DFT results

LiTi₃N₄ (Cmmm) by r²SCAN → plasma frequency 4.73 eV, rms Fermi velocity 6.72 ×10⁵ m/s, resistivity times mean free path 14.9 ×10⁻¹⁶ Ω m², lowest plasma frequency 4.44 eV, highest plasma frequency 4.88 eV, resistivity times mean free path along best axis 14.2 ×10⁻¹⁶ Ω m²
Au₅Sn₂Ge₂ (C2/m) by r²SCAN → plasma frequency 4.71 eV, rms Fermi velocity 7.63 ×10⁵ m/s, resistivity times mean free path 18.1 ×10⁻¹⁶ Ω m², lowest plasma frequency 3.78 eV, highest plasma frequency 5.69 eV, resistivity times mean free path along best axis 12.7 ×10⁻¹⁶ Ω m²
La₄Co₃O₁₀ (Fmm2) by r2SCAN+U → plasma frequency 1.69 eV, rms Fermi velocity 4.76 ×10⁵ m/s, resistivity times mean free path 89.3 ×10⁻¹⁶ Ω m², lowest plasma frequency 0.34 eV, highest plasma frequency 2.05 eV, resistivity times mean free path along best axis 60.9 ×10⁻¹⁶ Ω m²
Sr₂RhPtAl₄ (Amm2) by r²SCAN → plasma frequency 4.01 eV, rms Fermi velocity 5.57 ×10⁵ m/s, resistivity times mean free path 18.1 ×10⁻¹⁶ Ω m², lowest plasma frequency 3.01 eV, highest plasma frequency 4.73 eV, resistivity times mean free path along best axis 13.6 ×10⁻¹⁶ Ω m²
Sc₆RhTe₂ (P6̄2m) by r²SCAN → plasma frequency 1.99 eV, rms Fermi velocity 1.96 ×10⁵ m/s, resistivity times mean free path 26.6 ×10⁻¹⁶ Ω m², lowest plasma frequency 1.46 eV, highest plasma frequency 2.76 eV, resistivity times mean free path along best axis 14.5 ×10⁻¹⁶ Ω m²
Zr₅Sb₃P (P6₃/mcm) by r²SCAN → plasma frequency 2.95 eV, rms Fermi velocity 3.22 ×10⁵ m/s, resistivity times mean free path 19.7 ×10⁻¹⁶ Ω m², lowest plasma frequency 2.69 eV, highest plasma frequency 3.41 eV, resistivity times mean free path along best axis 14.6 ×10⁻¹⁶ Ω m²
Ta₆Nb₅ (C2/m) by r²SCAN → plasma frequency 6.67 eV, rms Fermi velocity 4.92 ×10⁵ m/s, resistivity times mean free path 5.98 ×10⁻¹⁶ Ω m², lowest plasma frequency 6.50 eV, highest plasma frequency 6.94 eV, resistivity times mean free path along best axis 5.59 ×10⁻¹⁶ Ω m²
Sr₂Pt₂Sn (Immm) by r²SCAN → plasma frequency 4.11 eV, rms Fermi velocity 5.59 ×10⁵ m/s, resistivity times mean free path 18.7 ×10⁻¹⁶ Ω m², lowest plasma frequency 1.38 eV, highest plasma frequency 6.34 eV, resistivity times mean free path along best axis 9.02 ×10⁻¹⁶ Ω m²